DFT results

Q: What does r²SCAN+rVV10 give for monoclinic Br2La4OsPt in P2/m?
A: The resistivity × MFP, worst axis is 221 ×10⁻¹⁶ Ω m².

Q: What does DFT (r2SCAN) give for orthorhombic Ca3Pd4Sr3 in Amm2 (remark: metallic, and in good metals electrons carry most of the heat)?
A: The B/G ratio is 2.04, the compressional wave velocity is 3.65 km s⁻¹, the transverse acoustic velocity is 1.99 km s⁻¹, the mean acoustic wave velocity is 2.22 km s⁻¹, the θ_D is 219 K and the minimum phonon thermal conductivity is 0.47 W/(m·K).